Ca3CoFe8O16 in R3m by r2SCAN meta-GGA → theoretical density 4.46 g/cc, decomposition energy (negative if stable) 102 meV atom⁻¹, atomization energy per atom 5.25 eV per atom
Lu2GeC in P6_3/mmc, hexagonal by r2SCAN+rVV10 → theoretical density 9.64 g/cc, decomposition energy (negative if stable) 77 meV atom⁻¹, atomization energy per atom 5.92 eV per atom, density of states at the Fermi energy 0.16 per eV per atom
Y2NI2F in Pccm, orthorhombic by vdW-DF3-opt2 → theoretical density 5.37 g/cc
Bi8S3 in R-3m, rhombohedral by r2SCAN+rVV10 → theoretical density 8.67 g/cc, decomposition energy (negative if stable) 36 meV atom⁻¹, atomization energy per atom 2.86 eV per atom, density of states at the Fermi energy 0.06 per eV per atom